DFT results

[r²SCAN with HSE06 band edges] ZrMgN2 (I4_1/amd), H interstitial defect (H_i), at the defect's most favorable μ limit: formation energy with the Fermi level at midgap = 0.68 eV
[r²SCAN+rVV10 with HSE06 band edges] In2MoO10Te2 (P2_1/c), Sb substituting for Te (SbTe), at (0.19, 0.19, 0.47), Wyckoff 4e, for the growth condition that minimizes the defect's E_f: formation energy with the Fermi level at midgap = 1.11 eV